Crystal	Symmetry	Case	Method	ΔE<sub>f</sub> [eV per atom]
NaSrAu<sub>2</sub>Sb<sub>2</sub>	P-3m1	-	r2SCAN meta-GGA	-0.7
Mg<sub>0.5</sub>Y<sub>0.5</sub>B<sub>2</sub>	P6/mmm	disordered solid solution	r2SCAN meta-GGA	-0.4